Task: estimate the r²SCAN result for Nb2O2IBr3 (space group P1, No. 1).
Answer: computed Eg (direct) 1.204 eV

Task: estimate the sX-LDA result for rock salt gallium mononitride (space group Fm-3m, No. 225) (+2% uniaxial deformation along [001], cell otherwise fixed).
Answer: computed Eg (direct) 3.221 eV
Experiment gives unstrained GaN (wurtzite, P63mc) a band gap of 3.44 eV (300 K).